| crystal | space group | theory | result |
|---|---|---|---|
| bismuthinite (bismuth sulfide) | - | PBE+D3(BJ) | cell volume 485.6 Å³; number of formula units Z 4; volume per atom 24.28 Å³ |
| Y6Ga2O | Fm-3m | MS1 | cell volume (Z = 4) 863.6 Å³ |
| orthorhombic LaPtNi3Pd intermetallic | Imma, no. 74 | r2SCAN+rVV10 | cell volume (24 atoms) 373.8 Å³ |
| orthorhombic HfFeAl2 intermetallic | Pnma, no. 62 | r2SCAN | cell volume 505.9 Å³; number of atoms in the cell 32 |